crystal  space group  theory  result
B2 TaMo  -  r²SCAN  unit cell volume 33.28 Å³; number of formula units Z 1
Pd2TiIn  Fm-3m  r²SCAN  unit cell volume 262.2 Å³; number of formula units Z 4; volume per atom 16.39 Å³